Computed values

Ta3W2Ru [P4/mmm, No. 123] was studied in r²SCAN, where its minimum optical phonon frequency ω_min at the Γ point (imaginary modes negative) equals 80.59 cm⁻¹.

Within MS1, HfSi6C3Ge4 [Cm, No. 8] (remark: doubtful: it includes the strain energy of another functional's geometry) is found to have an enthalpy of formation of 0.12 eV atom⁻¹.

Within r2SCAN+rVV10, I4/mcm Mo2B(001) on Fm-3m Pd(100) is found to have a separation work of 5.52 J/m², a shortest film–substrate distance of 2.60 Å and a contact potential difference V_CPD of -0.20 eV.

Within r2SCAN+U+rVV10 shifted to the HSE06 gap, Cs3Fe2Br9 [P63/mmc, No. 194] is found to have a no(589 nm) of 2.17 and an index of refraction along c at a wavelength of 589 nm of 2.16.

Mn3Ni3As2P [P-62m, No. 189] was studied in r2SCAN + SOC, where its μ_orb of Ni (spins ∥ a) equals 0.008 Bohr magnetons.

Cs2MgBrClI2 [Immm, No. 71] was studied in PET-MAD-S 1.6+D3(BJ) (machine-learned potential), where its bulk modulus equals 18 GPa.

Within r2SCAN+D3(BJ), α-diarsenic tritelluride (+1% (001) biaxial strain) is found to have a minimum optical phonon frequency ω_min at the Γ point (imaginary modes negative) of 38.65 cm⁻¹.

TiPd5P [P4/mmm, No. 123] was studied in vdW-DF-C09, where its theoretical electronic band gap equals 0.00 eV.